First-principles data

compound & space group & method & result \\
\hline
perovskite EuPdH$_3$ & - & r²SCAN & shear modulus μ 40.5 GPa; elastic modulus (E) 106 GPa \\
Mn3RuOs & Imm2 & r²SCAN & highest magnetic moment on any atom 3.40 μ_B; magnetisation μ$_{0M}$ 0.00 T; magnitude of the spin polarization at the Fermi level 0.0 %; energy gain of the FM state over the most stable alternative spin configuration -351 meV per magnetic atom \\